DFT results

Calculations on BaPdTe (space group I4_1md) with r2SCAN with spin–orbit coupling (remark: The undoped crystal's own electrons and holes change the coefficient by 10 μV/K or more up to 10¹⁸ per cm³ at 600 K and up to 10¹⁹ at 900 K, and the second set's often at heavier doping and lower temperature too. Those values hang on the gap, and on giving electrons and holes the same relaxation time. r2SCAN usually makes a gap too narrow. HSE06 gives these bands a gap of 1.08 eV) yield a thermoelectric power of the undoped crystal at 600 K with density-of-states scattering of -322 uV/K and a thermoelectric power of the undoped crystal at 900 K with density-of-states scattering of -100 uV/K. Calculations on Tl4Dy3BiS8 (space group R-3m) with r2SCAN+rVV10 yield a heat of formation of -1.43 eV/atom. With r2SCAN+rVV10, we obtain for K3LaU2Te6 (space group C2/m) a d_NN(U–Te) of 3.19 Å, a d_NN(La–Te) of 3.23 Å and a d_NN(K–Te) of 3.48 Å. Calculations on Ni3IrO5 (space group Cmcm) with r2SCAN+U yield an atomic volume of 10.5 Å³/atom. With r2SCAN, we obtain for the point defect In_Al in NpPd5Al2 (space group I4/mmm) (with 25% indium) (remark: not the ground state; doubtful: the cell isn't fully relaxed) a DOS within ~0.4 eV of E_F of 0.487 states/eV per atom, a degree of spin polarisation around E_F of 43.17 %, a total spin moment m_s of the cell of 7.566 μB and a maximum atom-resolved spin moment of 3.726 μB. With PET-OMat-S (machine-learned potential), we obtain for LaAuAlSi2 (space group I4mm) a stiffness matrix element C44 of 44.49 GPa, a Poisson's ratio (Hill) of 0.342, a longitudinal wave velocity of the polycrystalline aggregate of 4.398 km s⁻¹, a transverse wave speed c_T in a polycrystalline solid of 2.156 km s⁻¹ and a Θ_D (elastic) of 265.2 K. Calculations on CsLiBaBr4 (space group P2_1/m) with r2SCAN+rVV10 yield a hole mass along the b-axis of 0.47 m_e, a hole mass 20° off the a-axis of 14 m_e and a [101] hole mass of 19 m_e. Calculations on Ba3MnSb2O6 (space group P-3m1) (at T = 300 K) with r2SCAN+U yield a median mean free path of heat carriers of 21 nm, a median group velocity of heat-carrying phonons of 2.4 km s⁻¹ and a median τ of heat-carrying phonons of 8.3 ps.